{"compound": "orthorhombic K4BiH", "space_group": "No. 63", "method": "HSE06", "calculated least direct gap [eV]": 1.45, "calculated band gap with spin-orbit coupling [eV]": 1.09, "calculated least direct gap with spin-orbit coupling [eV]": 1.09}
{"compound": "orthorhombic KGd(CO3)F2", "space_group": "No. 70", "method": "HSE06", "calculated least direct gap [eV]": 6.85, "calculated band gap with spin-orbit coupling [eV]": 6.78}
{"compound": "monoclinic SnB2S4", "space_group": "No. 14", "method": "HSE06", "calculated least direct gap [eV]": 2.44, "calculated band gap with spin-orbit coupling [eV]": 2.41, "calculated least direct gap with spin-orbit coupling [eV]": 2.41}
{"compound": "orthorhombic CeS3", "space_group": "No. 63", "method": "HSE06", "calculated least direct gap [eV]": 1.55, "calculated band gap with spin-orbit coupling [eV]": 1.33, "calculated least direct gap with spin-orbit coupling [eV]": 1.47}
{"compound": "hexagonal RbSr(CO3)F", "space_group": "No. 187", "method": "GW (G0W0 from r2SCAN)", "calculated least direct gap [eV]": 7.59, "quasiparticle weight at valence top": 0.81, "quasiparticle weight at conduction bottom": 0.89, "calculated band gap with spin-orbit coupling [eV]": 7.59, "calculated least direct gap with spin-orbit coupling [eV]": 7.59}
{"compound": "SrTbCuS3", "space_group": "Cmcm", "method": "HSE06", "remark": "4f levels left out", "calculated least direct gap [eV]": 2.42}
{"compound": "W3Se4S2", "space_group": "P-6m2", "method": "HSE06", "calculated least direct gap [eV]": 1.14, "calculated band gap with spin-orbit coupling [eV]": 0.82, "calculated least direct gap with spin-orbit coupling [eV]": 0.82}
{"compound": "K3PaS8", "space_group": "I-42m", "method": "r2SCAN+rVV10", "calculated least direct gap [eV]": 1.81, "calculated band gap with spin-orbit coupling [eV]": 1.55}
{"compound": "rhombohedral NaLuO2", "space_group": "No. 166", "method": "r²SCAN", "calculated least direct gap [eV]": 4.42}
{"compound": "orpiment (As2S3)", "space_group": "P21/c", "system": "on the r2SCAN+rVV10 structure", "method": "B3LYP", "remark": "it relaxed far from the starting structure", "calculated least direct gap [eV]": 3.37, "measured": "As2S3 (phase not stated): smallest direct gap = 2.9 eV (single crystal, optical absorption and reflectivity)"}
{"compound": "orthorhombic NaAuBr4·2H2O", "space_group": "No. 62", "method": "r2SCAN+rVV10", "calculated least direct gap [eV]": 1.12, "calculated band gap with spin-orbit coupling [eV]": 1.09}
{"compound": "tetragonal NaPbYF6", "space_group": "No. 102", "method": "r²SCAN", "calculated least direct gap [eV]": 5.67, "calculated band gap with spin-orbit coupling [eV]": 5.11}
{"compound": "orthorhombic KAuThSe3", "space_group": "No. 63", "method": "r2SCAN+rVV10", "calculated least direct gap [eV]": 1.92, "calculated band gap with spin-orbit coupling [eV]": 1.86}
{"compound": "C10H14Cl2CoN2O2", "space_group": "P-1", "method": "HSE06", "calculated least direct gap [eV]": 4.34}
{"compound": "1:2 ordered perovskite Ba3MgNb2O9", "method": "PBE0", "calculated least direct gap [eV]": 5.33}
{"compound": "tetragonal Sc4InN5", "space_group": "No. 87", "method": "HSE06", "calculated least direct gap [eV]": 2.53, "calculated band gap with spin-orbit coupling [eV]": 1.99}